First-principles data

HISS predicts that Al1 Mg1 Pb2 Y1 in P3m1 has a density of states within about 0.2 eV of the Fermi energy of 0.109 states/eV per atom. DFT-r2SCAN predicts that a neutral N vacancy defect in Ca1 In1 N1 in P6_3mc (N-rich) has an energy of formation of 2.71 eV. DFT-r2SCAN predicts that Ag4 Sn1 Zn1 in P4/mmm has an unscreened Drude plasma frequency ħω_p of 7.51 eV, a lowest unscreened intraband plasma energy over electric-field directions of 6.66 eV, a lowest volume plasmon energy Ep of 8.67 eV, a plasmonic FOM (−Re ε/Im ε) at 633 nm of 1.4, an αs (opaque sample) of 19 % and a luminous transmittance T_lum for a 10 nm thin film of 22 %. DFT-r2SCAN predicts that Ir1 Mo1 V6 in Amm2 has a mean atoms-in-molecules (AIM) charge on V of 0.50 e, a mean atoms-in-molecules (AIM) charge on Mo of -0.77 e and a mean atoms-in-molecules (AIM) charge on Ir of -2.21 e. r²SCAN+rVV10 with HSE06 band edges gives the tetragonal CdSiAs2(101)/tetragonal CdGeAs2(101) heterojunction, coincidence cell 2 (remark: not checked against measurements) a barrier height for holes going from CdSiAs2 to CdGeAs2 of -0.28 eV and a barrier height for electrons going from CdGeAs2 to CdSiAs2 of 0.72 eV. r²SCAN shifted to the HSE06 gap predicts that Hf1 O4 Zr1 in P-4m2 has a long-wavelength index of refraction of 2.13, an electronic part of the relative permittivity (εel) of 4.54, an index of refraction n for 589 nm light of 2.17, a birefringence Δn at long wavelengths of 0.094, a Δn(589 nm) of 0.101 and a reciprocal dispersive power of 45. r²SCAN+D3(BJ) gives Hf1 Ir1 Li1 Sn1 in F-43m an enthalpy of formation of -0.85 eV atom⁻¹. r²SCAN+rVV10 gives Bi2 S2 Se1 in R-3m a shear modulus μ of 21 GPa and a Young's modulus E of 52 GPa. r²SCAN+rVV10 with HSE06 band edges predicts that the tetragonal MgF2(110)/cubic SiC2N4(110) heterojunction has a barrier height for holes going from MgF2 to SiC2N4 of -1.56 eV and a barrier height for electrons going from SiC2N4 to MgF2 of 2.51 eV. r²SCAN+rVV10 gives the α2-Ti3Al(0001)/α-SnWO4(010) interface a shortest interfacial contact distance of 1.91 Å and a dipole-induced potential shift at the interface of 0.64 eV. DFT-r2SCAN gives TiCoRhIr in Pmmm a reflection dip wavelength λ_dip of 720 nm and a R_min at the reflectivity dip of 57 %. Meep, on r²SCAN+rVV10 gives In2 Ni2 Sc1 in P-3m1 a wire-grid extinction ratio (ER) at λ = 193 nm of 11.6 dB and a wire-grid polarizer transmittance at 193 nm of 28 %. DFT-HSE06 gives F1 Se1 U1 in P-6m2 a calculated bandgap Eg for a single spin orientation of 2.49 eV. DFT-r2SCAN gives Gd1 H6 Rb1 Ru1 in F-43m a V/N of 11.8 Å^3/atom. r²SCAN+SOC predicts that Au1 Na1 Se2 in P2_1/c (remark: The undoped crystal's own electrons and holes change the coefficient by 10 μV/K or more up to 10¹⁹ per cm³ at 900 K, and the second set's often at heavier doping and lower temperature too. Those values hang on the gap, and on giving electrons and holes the same relaxation time. r2SCAN usually makes a gap too narrow. HSE06 gives these bands a gap of 1.56 eV) has an undoped electrical conductivity over relaxation time along the best-conducting direction at 600 K of 0.00040 ×10¹⁸ per Ω m s, an undoped electrical conductivity over relaxation time along the best-conducting direction at 900 K of 0.023 ×10¹⁸ per Ω m s, an undoped σ/τ along the second-best conducting axis at 600 K of 0.00035 ×10¹⁸ per Ω m s, an undoped σ/τ along the second-best conducting axis at 900 K of 0.021 ×10¹⁸ per Ω m s, an undoped electrical conductivity normalised by relaxation time τ (third principal axis, 600 K) of 0.00015 ×10¹⁸ per Ω m s and an undoped electrical conductivity normalised by relaxation time τ (third principal axis, 900 K) of 0.0086 ×10¹⁸ per Ω m s. DFT-r2SCAN predicts that the (010) surface of HfWTi2O8 in Cmmm (10.0 Å film) has an average nearest-neighbor distance ⟨dNN⟩ of 1.928 Å, a slab thickness between the outermost nuclei of 9.244 Å and a minimum interatomic distance of 1.810 Å. DFT-HSE06 gives Ti6InGa in P-6m2 a V/N of 17.0 Å^3/atom. DFT-r2SCAN predicts that Cu1 In2 Rh4 Sc1 in P4/mmm has a Rh–Cu nearest-neighbor distance of 2.69 Å, a Rh–In nearest-neighbor distance of 2.69 Å and a Sc–Rh nearest-neighbor distance of 2.75 Å. DFT-r2SCAN gives N1 W1 in Cm a real dielectric function ε1(633 nm) of 14 and an imaginary permittivity ε″ at 633 nm of 13. r²SCAN+D3(BJ) gives S1 Ta1 Te3 Zr1 in P3m1 (+3% biaxial strain in the (0001) plane) a V/N of 27.7 Å^3/atom. DFT-r2SCAN predicts that a (112)-oriented Cd1 Cu1 F4 surface in I4/mcm (top layer F, then 2 F, from the bulk band edges) has a surface ionization potential of 7.52 eV. MACE-MPA-0 (machine-learned potential) gives Ag1 Al4 Ni1 in P4/mmm an enthalpy of formation of -0.25 eV atom⁻¹. DFT-r2SCAN predicts that Ca2MgPd2 in Immm has a lightness (L*) of 79, a CIELAB a* of 9, a b* (CIELAB color) of 7 and a colour coordinate C* (CIELAB) of 12. DFT-HSE06 gives K1 Mg1 O4 P1 in P2_1/c a calculated energy gap of 6.48 eV.